Calculated properties

* Ag2HgSiS4 (Pmn2_1), Zn at the Hg position (ZnHg), 1 of 4 replaced: HSE06 (remark: doubtful: it includes the strain energy of another functional's geometry) substitution energy -1.27 eV
* ZrO2/Co3Tc interface: r2SCAN with HSE06 band edges (remark: a learned potential made the glass; doubtful) hole injection barrier 3.503 eV
* Cu2Al2SeS3 (C2): PBEsol wavenumber of the lowest-lying optical phonon at the Brillouin zone centre (negative if imaginary) 72.52 cm⁻¹
* Ba2Pt5Si (I4mm): r2SCAN Ba 5p PDOS per atom integrated over occupied states 6.0, Ba 5p-band center vs. EF (occupied states) -12.91 eV, Pt 5d PDOS per atom integrated over occupied states 9.2, Pt 5d-band center vs. EF (occupied states) -2.65 eV, Si 3p PDOS per atom integrated over occupied states 2.9, Si 3p-band center vs. EF (occupied states) -3.79 eV